DFT results

| Crystal | Space group | Case | Method | Electronic heat capacity coefficient γ [mJ/(mol K²)] |
|---|---|---|---|---|
| orthorhombic Co2Fe5Pd | #44 | - | PBEsol+DMFT | 118.64 |
| tetragonal SrRuP | #129 | - | PBEsol+DMFT | 4.308 |
| Ba2MoS4 | I4/mmm | - | PBEsol+DMFT | 11.235 |
| rhombohedral Hf3VSe8 | #166 | - | PBEsol+DMFT | 30.48 |
| tetragonal Fe2AlSi | #123 | - | PBEsol+DMFT | 12.316 |
| monoclinic Co4Ni3Cu | #10 | uniaxial [010] strain of -1% | PBEsol+DMFT | 138.72 |
| hexagonal Y3NiIn2Al3 | #189 | - | PBEsol+DMFT | 7.047 |
| Sc2FeRuCo4C2 | I4/mmm | - | PBEsol+DMFT | 41.20 |
| YV2Ru3 | P4/mmm | - | PBEsol+DMFT | 15.846 |
| tetragonal Ir2Co4AlGa5 | #139 | - | PBEsol+DMFT | 24.16 |
| trigonal InAuNiSn | #156 | under biaxial strain of -0.75% in the (11-20) plane | PBEsol+DMFT | 5.296 |
| trigonal FeCoNi | #156 | lattice fixed to that of RuCoNi | PBEsol+DMFT | 50.55 |
| LaRhZnGe2 | I-4m2 | - | PBEsol+DMFT | 5.875 |
| rhombohedral Cr2GaC(11-20) | #166 | film 4.3 angstroms in thickness | PBEsol+DMFT | 33.508 |
| Ti3NbCo4 | P4/mmm | - | PBEsol+DMFT | 27.648 |
| trigonal MoPbO2 | #156 | - | PBEsol+DMFT | 6.520 |
| trigonal RuSF | #156 | - | PBEsol+DMFT | 10.785 |
| tetragonal PdCuAsO | #129 | - | PBEsol+DMFT | 10.980 |
| Ni5SiAs | P4/mmm | -0.5% uniaxial strain along [001] | PBEsol+DMFT | 12.838 |
| TiTaGe | P4/nmm | - | PBEsol+DMFT | 4.908 |
| monoclinic TiMo2CN2 | #8 | - | PBEsol+DMFT | 2.466 |
| Ag2LaRh | Cmcm | - | PBEsol+DMFT | 5.472 |
| hexagonal Y2TiPd6 | #191 | - | PBEsol+DMFT | 15.165 |
| tetragonal Ir2NiO6(100) | #136 | film 4.4 angstroms in thickness | PBEsol+DMFT | 59.130 |